DFT (r2SCAN) run on Bi17 O34 W3(001) surface (P1, no. 1) (remark: perhaps lowered by a distortion) finished: surface formation energy = 0.5 J m⁻²
DFT (r2SCAN) run on Ru6 Sn1 Zr5 (Immm, no. 71), 119Sn nuclear gamma resonance (NGR) spectrum finished: Sn IS vs. CaSnO₃ or SnO₂ = 1.30 mm/s, nuclear quadrupole splitting of Sn = -0.18 mm/s, EFG tensor eigenvalue Vzz for Sn = 2.12 ×10²¹ V/m², Sn-site field-gradient asymmetry parameter = 0.27